Calculations on NbBa₂TlO₆ (C2/m) with HSE06 hybrid DFT yield a unit cell volume of 295.6 Å³, a number of atoms in the cell of 20 and a volume per atom of 14.78 Å³.

With r2SCAN meta-GGA, we obtain for hafnium oxide (HfO₂) (R3̄) a unit cell volume (hexagonal axes, 54 atoms) of 667.4 Å³ and a volume per atom of 12.36 Å³.

Calculations on Ir₄FeLa₂P₃ (P4̄m2) with r2SCAN meta-GGA yield a cell volume V (10 atoms) of 170.3 Å³.

With HSE06 hybrid DFT, we obtain for Ga₂AuAgBa (Imm2) a cell volume of 235.8 Å³ and a number of atoms in the cell of 10.

Calculations on YHTe₂ (P2₁/m) with r²SCAN+D3(BJ) yield a volume of the conventional unit cell (Z = 2) of 236.1 Å³ and a volume per atom of 29.51 Å³.

Calculations on Zn₂NaRbP₂ (P4mm) with PET-OMat-S (machine-learned potential) yield a unit cell volume of 141.0 Å³ and a number of atoms in the cell of 6.

With SCAN, we obtain for OsMnTi₂ (Fm3̄m) a unit cell volume (16 atoms) of 220.3 Å³ and a volume per atom of 13.77 Å³.

With MACE-MPA-0 (machine-learned potential), we obtain for In2O (Pn-3m) a volume of the conventional unit cell (6 atoms) of 133.3 Å³.

Calculations on Cd₂Zr (I4/mmm) with r2SCAN meta-GGA yield a unit-cell volume (Z = 2) of 126.9 Å³.

Calculations on Ni5Te8 (P-3m1) with DFT (PBE) yield a unit cell volume (13 atoms) of 283.2 Å³.

With DFT (PBE), we obtain for Hf2V2GeSi (P4mm) a conventional cell volume of 97.92 Å³ and a number of atoms in the cell of 6.

Calculations on Si₅CGe₄ (I4̄m2) with GFN1-xTB (tight binding) yield a cell volume of 402.5 Å³ and a number of formula units Z of 2.

With r2SCAN meta-GGA, we obtain for Tl3ErV2O8 (P-3m1) a volume of the unit cell of 236.2 Å³ and a number of atoms in the cell of 14.

With optB86b-vdW, we obtain for Zr2Ga (I4/mcm) a conventional cell volume of 240.5 Å³ and a number of formula units Z of 4.

With optB88-vdW, we obtain for SnGe5C2 (P3m1) a conventional cell volume (8 atoms) of 169.7 Å³.

With DFT (PBE), we obtain for rubidium tetrachloroaurate (RbAuCl₄) (C2/c) a unit cell volume (24 atoms) of 786.2 Å³ and a volume per atom of 32.76 Å³.

Calculations on ε-iron monosilicide (P2₁3) with r2SCAN meta-GGA yield a volume of the conventional unit cell (Z = 4) of 87.68 Å³.

Calculations on Rh₃CoAs₄ (Pm) with r2SCAN meta-GGA yield a cell volume V (8 atoms) of 121.1 Å³.

Calculations on copper(I) perrhenate (CuReO₄) (P6₃) with r2SCAN meta-GGA yield a conventional cell volume (12 atoms) of 289.8 Å³.

With DFT (PBEsol), we obtain for Ni₂Ge₃O₈ (C2/m) a unit cell volume (26 atoms) of 263.3 Å³.

With r2SCAN meta-GGA, we obtain for Hf₂S₃ (C2/m) a unit cell volume of 395.4 Å³, a number of formula units Z of 4 and a volume per atom of 19.77 Å³.

Calculations on NbZr₃N₄ (P6̄m2) with DFT (PBE) yield a unit cell volume of 93.84 Å³ and a number of formula units Z of 1.

With HSE06 hybrid DFT, we obtain for Bi₂ScSb (Cmc2₁) a cell volume V of 438.2 Å³ and a number of atoms in the cell of 16.

With DFT (PBEsol), we obtain for Hf2NbGe2 (P4/mbm) a unit-cell volume (10 atoms) of 176.3 Å³ and a volume per atom of 17.63 Å³.

With DFT (PBEsol), we obtain for TiSi (Cmmm) a conventional cell volume of 56.61 Å³ and a number of formula units Z of 2.

Calculations on NiLuGe₂ (Immm) with r2SCAN meta-GGA yield a unit cell volume of 538.6 Å³, a number of formula units Z of 8 and a volume per atom of 16.83 Å³.

With PET-OMat-S (machine-learned potential), we obtain for AlIn₂NP₂ (P3m1) a cell volume V of 125.8 Å³ and a number of formula units Z of 1.

With DFT (PBEsol), we obtain for In₅AsSb₄ (I4̄) a unit cell volume of 665.9 Å³ and a number of formula units Z of 2.

Calculations on rock-salt mercuric oxide (Fm3̄m) with r²SCAN+D3(BJ) (remark: doubtful: two programs disagree under rev-vdW-DF2) yield a volume of the unit cell (Z = 4) of 114.6 Å³ and a volume per atom of 14.32 Å³.

Calculations on NiPt₂Hf (P4/mmm) with SG4 yield a volume of the conventional unit cell of 58.94 Å³ and a number of formula units Z of 1.

Calculations on CaMg9Co2 (P6/mmm) with CHGNet 0.3.0 (machine-learned potential) yield a volume of the unit cell of 263.3 Å³ and a number of formula units Z of 1.

With DFT (PBEsol), we obtain for rock-salt zinc sulfide a volume of the unit cell (Z = 4) of 126.1 Å³.